DFT results

TaNbC₂ (space group R3̄m, no. 166) | r²SCAN | bulk modulus 325 GPa
Tl₂UTe₂Br₂ (space group P1̄, no. 2) | r2SCAN+rVV10 | U-site μ_spin magnitude (incl. SOC) 1.84 μ_B
Sr₃Zn₆Al₃Si₂Ge (space group C2, no. 5) | SevenNet-l3i5 (machine-learned potential) | heat of formation -0.3 eV/atom
HgAlSbTe (space group R3m, no. 160) | r²SCAN | bulk modulus 47 GPa
LaIr₂/6H-SiC(0001̄) Schottky junction | r²SCAN | interfacial energy σ 1.27 J/m²
Ag₂InSbSe₄ (space group I4̄m2, no. 119), +1% equibiaxial strain in (001), other strain components zero | r²SCAN | average distance from each atom to its closest neighbor 2.830 Å | distance from silver to the closest atom in its first coordination shell 2.856 Å | longest Ag bond length in the first coordination shell 2.990 Å
WCo₃(100) slab (space group Pmmn, no. 59), film 4.0 angstroms in thickness | HSE06 | calculated electronic band gap 0.0 eV
RbZn₄(BO₃)₃ (space group P2/c, no. 13), N substitutional on O (N_O), at (x, y, z) = (0.27, 0.3, 0.04), Wyckoff 4g | DD-RSH-CAM | (+/0) CTL above the VBM 1.65 eV | (+/0) CTL below the CBM 5.65 eV | (0/-) CTL above the VBM 4.23 eV | (0/-) CTL below the CBM 3.07 eV
CsRbBeF4 (space group P21/m) | HSE06 | calculated smallest valence-to-conduction band separation at the same k-point 8.74 eV | calculated energy gap including spin-orbit interaction 8.71 eV
β-IrSn₄ | r²SCAN | ε_2^inter(0.5 eV) 48 | ε_2^inter(0.75 eV) 50 | ε_2^inter(1 eV) 36 | ε_2^inter(1.25 eV) 37 | ε_2^inter(1.5 eV) 31 | ε_2^inter(2 eV) 29
In2Ga2AlP5 (space group I-4m2), on the lattice of In2Ga2AlAs5 | PET-OMAD-S (machine-learned potential) (remark: without LO-TO splitting) | highest Γ-point phonon frequency 384 cm⁻¹
BaSb (space group P6̄m2, no. 187), at a temperature of 300 K | r2SCAN+rVV10 | cubic force at classical thermal amplitudes (% of harmonic) 23 | percent 4-phonon contribution to τ⁻¹ of heat-carrying phonons 7 | coherence contribution to lattice thermal conductivity in percent 3
PbCd₄Te₅ (space group Imm2, no. 44) | r²SCAN | unit cell dimension a 4.666 Å | unit-cell parameter b 24.19 Å | c-axis length 6.650 Å | density 5.730 g/cm³ | average distance from each atom to its closest neighbor 2.867 Å | average distance between Te and its 4 nearest neighbours 2.907 Å
Pb(HCO₂)₂ (space group P2₁2₁2₁, no. 19) | r2SCAN+rVV10 | bulk modulus 41 GPa
Hg₃ZnSeSTe₂ (space group P3m1, no. 156), superlattice period 1 + 1 | r²SCAN | volume 30 Å3/atom
K4Os2OCl10 (space group I4/mmm) | r2SCAN+rVV10 shifted to the HSE06 gap | zero-frequency electronic refractive index 2.24 | electronic contribution to the dielectric constant 5.03 | long-wavelength Δn 1.014 | birefringence at 589 nm 4.937 | E_onset (direct absorption, α = 1/μm) 1.95 eV